Computed values

We ran r2SCAN+rVV10 on Sr$_{6}$N$_{2}$Te$_{3}$ (R$\bar{3}$c) (temperature: 300 K) and found that its 50% thermal conductivity accumulation frequency is 40 cm⁻¹ and its 90% thermal conductivity accumulation frequency is 125 cm⁻¹.
We ran r2SCAN+rVV10 shifted to the HSE06 gap on C$_{10}$H$_{24}$Cl$_{2}$GeP$_{2}$ (C2/c) and found that its photon energy hν at the 1 per micron onset of direct absorption is 4.90 eV, its calculated absorption onset energy minus bandgap is 0.06 eV, its photon energy hν at the 10 per micron onset of direct absorption is 4.98 eV, its direct optical absorption coefficient α at λ = 589 nm is 0.00 per μm and its η$_{max}$ of an ideal 0.5 μm thick solar cell (direct transitions only) is 0.0 %.
When Rb$_{3}$SiH$_{7}$ (P4/mbm) is calculated with r²SCAN, the average electron effective mass is 0.71 mₑ.
When CaNbAl$_{11}$ (C2/m) is calculated with r²SCAN, the imaginary part of the interband dielectric function at 0.5 eV is 86, the imaginary part of the interband dielectric function at 0.75 eV is 69, the imaginary part of the interband dielectric function at 1 eV is 65, the imaginary part of the interband dielectric function at 1.25 eV is 56, the imaginary part of the interband dielectric function at 1.5 eV is 51 and the imaginary part of the interband dielectric function at 2 eV is 37.
When LiNiGa$_{6}$ (P4/mmm) is calculated with GGA-PBEsol, the mass density is 5.932 g/cc, the average distance from each atom to its closest neighbor is 2.505 angstrom, the a is 3.971 angstrom, the lattice constant c is 8.593 angstrom and the ⟨d$_{NN}$⟩ (Li site, 16-fold coordination) is 3.284 angstrom.
We ran r²SCAN on Ni$_{13}$As$_{2}$ (P$\bar{1}$) and found that its zz component of the As electric-field-gradient tensor in its principal axis system is -2.89 ×10²¹ V/m², its (V$_{xx}$ − V$_{yy}$)/V$_{zz}$ at the As site is 0.60, its unsigned quadrupole coupling constant (QCC) of As is 21.7 MHz and its highest pure quadrupole resonance frequency of arsenic is 11.5 MHz.
When ordered Sc$_{0.25}$Ga$_{0.25}$Al$_{0.5}$N (P$\bar{4}$2m) (uniaxial strain ε = -1.5% along [001]) is calculated with WC, the calculated electronic band gap is 2.9 eV.
We ran r2SCAN+rVV10 with HSE06 band edges on a vacancy on the In sublattice in Li$_{2}$In$_{2}$SiSe$_{6}$ (Cc) (Wyckoff position 4a (0.34, 0.07, 0.01)) (remark: further charges may be stable) and found that its zero-phonon line (ZPL) for electron capture at q = +1 is 1.26 eV and its relaxation energy for electron capture in charge state +1 is 1.32 eV.